First-principles data

| Formula | Symmetry | Case | Functional | Remark | Number of unpaired electrons in the +1 charge state | Number of unpaired electrons in the 0 charge state |
|---|---|---|---|---|---|---|
| tetragonal ordered In0.5Al0.5P | #122 | Sn on the In site (Sn_In) | r²SCAN with HSE06 band edges | further charges may be stable | 0.00 | 1 |